Calculated properties

CsF6MgZn in Imma, No. 74
functional: r²SCAN
conventional cell volume: 542.9 Å³
number of atoms in the cell: 36
volume per atom: 15.08 Å³

W3Au in Pm-3n
functional: PET-OMAD-S (machine-learned potential)
conventional cell volume: 126.7 Å³
number of atoms in the cell: 8
volume per atom: 15.83 Å³